compound, symmetry, theory, result
tetragonal Ti-W-Mo-Al compound Ti2WMoAl12, P4/mmm, PET-OMat-S (machine-learned potential), volume of the unit cell 246.6 Å³; number of atoms in the cell 16
monoclinic TiGeO4, P2/c, DFT (r2SCAN), volume of the unit cell 116.2 Å³; number of formula units Z 2; volume per atom 9.680 Å³
trigonal lithium titanium chloride (Li2TiCl6), P-31m, r²SCAN+rVV10, volume of the unit cell 189.2 Å³; number of formula units Z 1
rhombohedral Si2Al3, R-3m, DFT (r2SCAN), "volume of the unit cell (hexagonal axes, 15 atoms) 224.8 Å³; volume per atom 14.99 Å³"
orthorhombic SiCl3At, Pmn2_1, PET-MAD-S 1.6+D3(BJ) (machine-learned potential), volume of the unit cell 326.3 Å³; number of atoms in the cell 10
hexagonal hafnium tungsten nitride (HfWN2), P-6, DFT (r2SCAN), volume of the unit cell 138.1 Å³; number of formula units Z 3
trigonal In2NP, P3m1, BEEF-vdW, volume of the unit cell (Z = 2) 169.9 Å³
trigonal Sc2Ge2S5, P-3m1, rVV10, volume of the unit cell (9 atoms) 192.6 Å³
orthorhombic Ni2GeSi, Pmm2, MS2, volume of the unit cell 48.03 Å³; number of formula units Z 1; volume per atom 12.01 Å³
cubic Cs2TlPCl6, Fm-3m, r²SCAN+rVV10, volume of the unit cell 1230 Å³; number of formula units Z 4
tetragonal Sr-Ni-Ga-Al compound SrNi2GaAl, I-4m2, DFT (PBEsol), volume of the unit cell 172.5 Å³; number of atoms in the cell 10
tetragonal Mg-W-Ir compound MgW2Ir3, P4/mmm, DFT (r2SCAN), volume of the unit cell 89.64 Å³; number of formula units Z 1
WRu3Ga2, P-3m1, DFT (r2SCAN), volume of the unit cell 167.8 Å³; number of atoms in the cell 12
rhombohedral LaGaO3, -, DFT (PBEsol), "volume of the unit cell (hexagonal axes, Z = 6) 351.1 Å³"
La3Pd4Cu4, Immm, DFT (r2SCAN), volume of the unit cell (22 atoms) 428.7 Å³
HfZrN2, P3m1, PET-MAD-S 1.6 (machine-learned potential), volume of the unit cell (12 atoms) 141.3 Å³
cadmium telluride (CdTe), -, r²SCAN+rVV10, volume of the unit cell (Z = 4) 277.2 Å³
orthorhombic zirconium tin telluride (ZrSnTe3), Pnma, hybrid DFT (HSE06), volume of the unit cell 685.6 Å³; number of formula units Z 4; volume per atom 34.28 Å³
triclinic lead cadmium zinc telluride (PbCd3Zn8Te12), P1, HSEsol, volume of the unit cell (Z = 1) 735.4 Å³; volume per atom 30.64 Å³
trigonal AgTlGeBr6, P312, DFT (PBEsol), volume of the unit cell 285.0 Å³; number of atoms in the cell 9; volume per atom 31.66 Å³
trigonal scandium hafnium nitride (ScHf2N3), P-3m1, DFT (r2SCAN), volume of the unit cell 69.00 Å³; number of formula units Z 1
orthorhombic cadmium chloride (CdCl2), Pnnm, DFT (PBE), volume of the unit cell (6 atoms) 156.6 Å³
orthorhombic In2GaP2As, Imm2, DFT (PBEsol), volume of the unit cell (12 atoms) 292.8 Å³
Li2GeO3, Cmc21, DFT (r2SCAN), volume of the unit cell (24 atoms) 252.6 Å³
trigonal Ru-Ni-Cu-Al compound RuNiCuAl3, P3m1, MACE-MPA-0 (machine-learned potential), volume of the unit cell (Z = 1) 77.66 Å³; volume per atom 12.94 Å³
VCuI2H, P2/m, DFT (PBEsol), volume of the unit cell 102.3 Å³; number of atoms in the cell 5; volume per atom 20.46 Å³
orthorhombic zirconium titanium germanide (ZrTiGe2), Pmma, DFT (PBE), volume of the unit cell 143.2 Å³; number of formula units Z 2; volume per atom 17.90 Å³
O3-NaScO2, -, PET-OMat-S (machine-learned potential), "volume of the unit cell (hexagonal axes, 12 atoms) 144.3 Å³"
LaYGa2O6, P4/mmm, PET-OMat-S (machine-learned potential), volume of the unit cell (Z = 1) 116.5 Å³; volume per atom 11.65 Å³
tetragonal praseodymium nickel oxide (Pr2NiO4), I4/mmm, DFT (r2SCAN), volume of the unit cell 183.3 Å³; number of atoms in the cell 14; volume per atom 13.09 Å³
hexagonal barium silicide (BaSi2), P6/mmm, DFT (r2SCAN), volume of the unit cell (Z = 1) 75.54 Å³
cubic palladium bromide (PdBr2), Pa-3, BEEF-vdW, volume of the unit cell 288.0 Å³; number of formula units Z 4